Computed values

In$_2$Te$_5$ (diindium pentatelluride) (C2/m) | rev-vdW-DF2 | volume of the conventional unit cell 480.1 Å³ | number of atoms in the cell 14
Na2 Nb2 S3 Se1 (P3m1) | r²SCAN | cell volume 147.9 Å³ | number of formula units Z 1
CuInSiTe4 (I-4) | AM05 | conventional cell volume (Z = 2) 440.3 Å³ | volume per atom 31.45 Å³
Mo3OsBe8 (P3m1) | r²SCAN | unit cell volume (Z = 1) 121.1 Å³ | volume per atom 10.09 Å³
Pr3Ga3Ge2O10S3 (P-62c) | r²SCAN0 | conventional cell volume (Z = 2) 646.8 Å³
Er1 Pt2 (Fd$\bar{3}$m) | optB86b-vdW | unit-cell volume 439.4 Å³ | number of atoms in the cell 24
Ca2 N1 Na5 (R$\bar{3}$m) | r²SCAN | unit-cell volume (hexagonal axes, Z = 3) 757.0 Å³ | volume per atom 31.54 Å³
Cs3RbAl4Cl16 (P-4) | r²SCAN | unit cell volume (24 atoms) 799.7 Å³